compound, symmetry, theory, highest polar longitudinal optical phonon frequency [1/cm]
CaFe2O(BO3)2, R32, r²SCAN+U and HSE06, 1372
LaY3O6, C2, DFT-r2SCAN, 603
molybdenum trioxide (MoO3), R3c, DFT-r2SCAN, 966
KHC3O2, P21/c, DFT-r2SCAN, 3118